First-principles data

According to r2SCAN+SOC, p-type transport in In₃AgP₂Te₂ (P-4m2) (remark: The undoped crystal's own electrons and holes change the coefficient by 10 μV/K or more up to 10¹⁹ per cm³ at 600 K and up to 10²⁰ at 900 K, and the second set's often at heavier doping and lower temperature too. Those values, of which some even have their sign reversed, hang on the gap, and on giving electrons and holes the same relaxation time. r2SCAN usually makes a gap too narrow. HSE06 gives these bands a gap of 0.60 eV) has a Seebeck coefficient α for a doping density of 1e+18/cm³ at 300 K of 391 μV K⁻¹, a Seebeck coefficient α for a doping density of 1e+19/cm³ at 300 K of 242 μV K⁻¹, a Seebeck coefficient α for a doping density of 1e+20/cm³ at 300 K of 180 μV K⁻¹ and a Seebeck coefficient α for a doping density of 1e+21/cm³ at 300 K of 80 μV K⁻¹.
According to HSE06+SOC, n-type carriers in In₄CuSbS₈ (R3m) has a Seebeck coefficient α for a doping density of 1e+18/cm³ at 300 K of -282 μV K⁻¹, a Seebeck coefficient α for a doping density of 1e+19/cm³ at 300 K of -113 μV K⁻¹ and a Seebeck coefficient α for a doping density of 1e+20/cm³ at 300 K of -29 μV K⁻¹.
At the r2SCAN+SOC level, p-type transport in WSiO₅ (C2/c) shows a Seebeck coefficient α for a doping density of 1e+18/cm³ at 300 K of 715 μV K⁻¹, a Seebeck coefficient α for a doping density of 1e+19/cm³ at 300 K of 517 μV K⁻¹, a Seebeck coefficient α for a doping density of 1e+20/cm³ at 300 K of 320 μV K⁻¹ and a Seebeck coefficient α for a doping density of 1e+21/cm³ at 300 K of 137 μV K⁻¹.
At the HSE06+SOC level, n-type carriers in SiSeS (P2₁/c) shows a Seebeck coefficient α for a doping density of 1e+18/cm³ at 300 K of -623 μV K⁻¹, a Seebeck coefficient α for a doping density of 1e+19/cm³ at 300 K of -426 μV K⁻¹, a Seebeck coefficient α for a doping density of 1e+20/cm³ at 300 K of -233 μV K⁻¹ and a Seebeck coefficient α for a doping density of 1e+21/cm³ at 300 K of -71 μV K⁻¹.
According to HSE06+SOC, n-type carriers in magnesium diselenite (Pbcn) has a Seebeck coefficient α for a doping density of 1e+18/cm³ at 300 K of -525 μV K⁻¹, a Seebeck coefficient α for a doping density of 1e+19/cm³ at 300 K of -329 μV K⁻¹ and a Seebeck coefficient α for a doping density of 1e+20/cm³ at 300 K of -147 μV K⁻¹.
According to r2SCAN+SOC, n-type carriers in Ba₂SrP₂O₈ (R-3m) has a Seebeck coefficient α for a doping density of 1e+18/cm³ at 300 K of -624 μV K⁻¹, a Seebeck coefficient α for a doping density of 1e+19/cm³ at 300 K of -426 μV K⁻¹, a Seebeck coefficient α for a doping density of 1e+20/cm³ at 300 K of -230 μV K⁻¹ and a Seebeck coefficient α for a doping density of 1e+21/cm³ at 300 K of -69 μV K⁻¹.
At the HSE06+SOC level, n-type carriers in Ba₂ZnO₃ (barium zinc oxide) (C2/c) shows a Seebeck coefficient α for a doping density of 1e+18/cm³ at 300 K of -375 μV K⁻¹, a Seebeck coefficient α for a doping density of 1e+19/cm³ at 300 K of -187 μV K⁻¹ and a Seebeck coefficient α for a doping density of 1e+20/cm³ at 300 K of -56 μV K⁻¹.
According to r2SCAN+SOC, holes in NdBi2O4I (P4/mmm) has a Seebeck coefficient α for a doping density of 1e+18/cm³ at 300 K of 620 μV K⁻¹, a Seebeck coefficient α for a doping density of 1e+19/cm³ at 300 K of 422 μV K⁻¹, a Seebeck coefficient α for a doping density of 1e+20/cm³ at 300 K of 224 μV K⁻¹ and a Seebeck coefficient α for a doping density of 1e+21/cm³ at 300 K of 59 μV K⁻¹.
According to HSE06+SOC, holes in Sr3SiO (Imma) has a Seebeck coefficient α for a doping density of 1e+18/cm³ at 300 K of 363 μV K⁻¹, a Seebeck coefficient α for a doping density of 1e+19/cm³ at 300 K of 201 μV K⁻¹, a Seebeck coefficient α for a doping density of 1e+20/cm³ at 300 K of 86 μV K⁻¹ and a Seebeck coefficient α for a doping density of 1e+21/cm³ at 300 K of 23 μV K⁻¹.
According to r2SCAN+SOC, n-type carriers in tetragonal AuCsI₃ perovskite (I4/mmm) (remark: The undoped crystal's own electrons and holes change the coefficient by 10 μV/K or more up to 10¹⁸ per cm³ at 600 K and up to 10¹⁹ at 900 K, and the second set's often at heavier doping and lower temperature too. Those values hang on the gap, and on giving electrons and holes the same relaxation time. r2SCAN usually makes a gap too narrow. HSE06 gives these bands a gap of 0.73 eV) has a Seebeck coefficient α for a doping density of 1e+18/cm³ at 300 K of -499 μV K⁻¹, a Seebeck coefficient α for a doping density of 1e+19/cm³ at 300 K of -301 μV K⁻¹, a Seebeck coefficient α for a doping density of 1e+20/cm³ at 300 K of -113 μV K⁻¹ and a Seebeck coefficient α for a doping density of 1e+21/cm³ at 300 K of -24 μV K⁻¹.
At the r2SCAN+SOC level, n-type carriers in LiCaAlN₂ (lithium calcium aluminum nitride) (P2₁/c) shows a Seebeck coefficient α for a doping density of 1e+18/cm³ at 300 K of -579 μV K⁻¹, a Seebeck coefficient α for a doping density of 1e+19/cm³ at 300 K of -381 μV K⁻¹, a Seebeck coefficient α for a doping density of 1e+20/cm³ at 300 K of -193 μV K⁻¹ and a Seebeck coefficient α for a doping density of 1e+21/cm³ at 300 K of -58 μV K⁻¹.
At the HSE06+SOC level, n-type carriers in silver antimonate (Fd-3m) shows a Seebeck coefficient α for a doping density of 1e+18/cm³ at 300 K of -323 μV K⁻¹, a Seebeck coefficient α for a doping density of 1e+19/cm³ at 300 K of -143 μV K⁻¹ and a Seebeck coefficient α for a doping density of 1e+20/cm³ at 300 K of -38 μV K⁻¹.
According to r2SCAN+SOC, n-type carriers in Zn₂VN₃ (zinc vanadium nitride) (Cmc2₁) has a Seebeck coefficient α for a doping density of 1e+18/cm³ at 300 K of -470 μV K⁻¹, a Seebeck coefficient α for a doping density of 1e+19/cm³ at 300 K of -276 μV K⁻¹, a Seebeck coefficient α for a doping density of 1e+20/cm³ at 300 K of -108 μV K⁻¹ and a Seebeck coefficient α for a doping density of 1e+21/cm³ at 300 K of -27 μV K⁻¹.
According to HSE06+SOC, n-type carriers in TiAsTe (Immm) has a Seebeck coefficient α for a doping density of 1e+18/cm³ at 300 K of 12 μV K⁻¹, a Seebeck coefficient α for a doping density of 1e+19/cm³ at 300 K of 12 μV K⁻¹, a Seebeck coefficient α for a doping density of 1e+20/cm³ at 300 K of 7 μV K⁻¹ and a Seebeck coefficient α for a doping density of 1e+21/cm³ at 300 K of -34 μV K⁻¹.
At the HSE06+SOC level, n-type carriers in TiSn₇O₁₆ (titanium tin oxide) (Immm) shows a Seebeck coefficient α for a doping density of 1e+18/cm³ at 300 K of -328 μV K⁻¹, a Seebeck coefficient α for a doping density of 1e+19/cm³ at 300 K of -146 μV K⁻¹ and a Seebeck coefficient α for a doping density of 1e+20/cm³ at 300 K of -49 μV K⁻¹.
According to HSE06+SOC, p-type transport in Ba₂WS₅ (barium tungsten sulfide) (I4mm) has a Seebeck coefficient α for a doping density of 1e+18/cm³ at 300 K of 483 μV K⁻¹, a Seebeck coefficient α for a doping density of 1e+19/cm³ at 300 K of 289 μV K⁻¹, a Seebeck coefficient α for a doping density of 1e+20/cm³ at 300 K of 122 μV K⁻¹ and a Seebeck coefficient α for a doping density of 1e+21/cm³ at 300 K of 46 μV K⁻¹.